Calculated properties

Cu(111) on NaTaO3(120) (orthorhombic perovskite structure) / r2SCAN+rVV10 (remark: this method failed a lab check: a work of adhesion's change between two substrates) / work of separation 0.540 J m⁻² / W_adh (upper limit 2 × metal surface energy) 0.541 J m⁻² / Young's contact angle 135 deg